DFT results

crystal  space group  functional  remark  average volume per atom [Å^3/atom]
Sn<sub>4</sub>CaBa  P-3m1  DFT (r2SCAN)  -  33.1
Pb<sub>3</sub>CoSc<sub>3</sub>Ge<sub>2</sub>  P-62m  DFT (r2SCAN)  -  21.3
GeS<sub>2</sub>O<sub>8</sub>  C2/m  HSE06+D3  doubtful: it relaxed to a cell whose proportions differ from the given one's by over 8%  13.0
SnInRh<sub>3</sub>Se<sub>2</sub>  R-3m  r2SCAN+rVV10  -  18.5